First-principles data

compound, space group, theory, result, lab value
Cu2SO4, Fddd, r2SCAN+rVV10, formation energy relative to the convex hull 86 meV atom⁻¹; cohesive energy Ec 4.25 eV atom⁻¹; D_calc 4.36 g/cm³, density 3.605 g/cm³
NiRhTaO₆, P4₂nm, r2SCAN+U shifted to the HSE06 gap, theoretical absorption threshold measured from the band-gap energy 0.00 eV; photon energy hν at the 10 per micron onset of direct absorption 1.19 eV; α at 589 nm (direct transitions only) 46 per μm; ideal PCE at 0.5 μm absorber thickness (direct transitions only) 33.5 %, -